Calculated properties

According to r²SCAN+rVV10, SnCr7 [Pm-3, no. 200] has a volume of the conventional unit cell of 100.1 Å³, a number of formula units Z of 1 and a volume per atom of 12.51 Å³.
According to hybrid DFT (HSE06), In4GeSb2Te [I-42m, no. 121] has a volume of the conventional unit cell of 543.5 Å³ and a number of atoms in the cell of 16.
At the PBEsol+D3 level, Ge3SiO8 [C2/m, no. 12] shows a volume of the conventional unit cell of 218.7 Å³, a number of formula units Z of 2 and a volume per atom of 9.112 Å³.
According to DFT (r2SCAN), TaBa2GeO6 [P4/mmm, no. 123] has a volume of the conventional unit cell (10 atoms) of 136.4 Å³.
According to hybrid DFT (HSE06), ZnW2S4 [Fd-3m, no. 227] has a volume of the conventional unit cell (56 atoms) of 997.4 Å³ and a volume per atom of 17.81 Å³.
At the rVV10 level, YCu [Pm-3m] shows a volume of the conventional unit cell of 42.32 Å³ and a number of atoms in the cell of 2.
According to MACE-MPA-0 (machine-learned potential), InAlPSb [P3m1] has a volume of the conventional unit cell of 110.1 Å³ and a number of formula units Z of 1.
According to PET-MAD-S 1.6 (machine-learned potential), Li2HfWO6 [R3] has a volume of the conventional unit cell (hexagonal axes, Z = 3) of 317.1 Å³.
According to DFT (r2SCAN), Ta3TiLiN5 [C2/m, no. 12] has a volume of the conventional unit cell (80 atoms) of 800.0 Å³ and a volume per atom of 10.00 Å³.
At the DFT (r2SCAN) level, fcc Al shows a volume of the conventional unit cell (4 atoms) of 63.71 Å³.
At the r²SCAN+D3(BJ) level, Sc2CuAgS4 [I-42m, no. 121] shows a volume of the conventional unit cell of 351.5 Å³, a number of atoms in the cell of 16 and a volume per atom of 21.97 Å³.
According to DFT (r2SCAN), Mg2Pb3Se5 [R-3m, no. 166] has a volume of the conventional unit cell (hexagonal axes) of 774.0 Å³ and a number of atoms in the cell of 30.
At the PET-OMat-S (machine-learned potential) level, Al6NP2As3 [P3m1] shows a volume of the conventional unit cell of 244.0 Å³, a number of atoms in the cell of 12 and a volume per atom of 20.34 Å³.
At the EAM (force field) level, AlNi2PtCu4 [R-3m, no. 166] shows a volume of the conventional unit cell (hexagonal axes, Z = 3) of 295.0 Å³.
At the DFT (r2SCAN) level, ZrSc3N4 [Cmmm, no. 65] shows a volume of the conventional unit cell (16 atoms) of 184.5 Å³ and a volume per atom of 11.53 Å³.
At the r²SCAN+U+rVV10 level, C3H3LiMnO6 [P213] shows a volume of the conventional unit cell of 649.0 Å³ and a number of formula units Z of 4.
At the DFT-PBEsol level, CdGeAs4O2 [P-6m2, no. 187] shows a volume of the conventional unit cell (8 atoms) of 137.4 Å³.
According to DFT-PBE, BAlN2 [Cm, no. 8] has a volume of the conventional unit cell of 132.0 Å³ and a number of atoms in the cell of 16.
According to PET-OMat-S (machine-learned potential), CuCs3F5 [P4/mbm, no. 127] has a volume of the conventional unit cell of 426.2 Å³, a number of atoms in the cell of 18 and a volume per atom of 23.68 Å³.
According to DFT (r2SCAN), YPaPt2 [Pmma] has a volume of the conventional unit cell (8 atoms) of 177.5 Å³.
According to PET-OMAD-S (machine-learned potential), Hf3MgN4 [Pm-3m, no. 221] has a volume of the conventional unit cell of 88.92 Å³ and a number of atoms in the cell of 8.
According to mBEEF, CaAuAs [P-62m] has a volume of the conventional unit cell (9 atoms) of 188.8 Å³.
At the DFT-PBE level, TiPbN2 [R-3m, no. 166] shows a volume of the conventional unit cell (hexagonal axes, 12 atoms) of 158.7 Å³.
At the DFT-PBEsol level, InHgLa6C2 [P4/mmm, no. 123] shows a volume of the conventional unit cell (10 atoms) of 272.6 Å³.